| Compound | Symmetry | Functional | Volume of the conventional unit cell [Å³] | Number of formula units Z | Volume per atom [Å³] |
|---|---|---|---|---|---|
| In3GaP4 | P-4m2 | PBEsol | 191.9 | 1 | 23.99 |